crystal & functional & remark & refractive index at 1550 nm \\
\hline
a-Sn–Ge–Si–S (9 at.% Sn, 50 at.% Ge, 11 at.% Si and 30 at.% S) & r²SCAN with HSE06's shift & a learned potential made the glass & 4.009 \\
amorphous Sb13P11Te76 & r²SCAN with HSE06's shift & a learned potential made the glass & 4.990 \\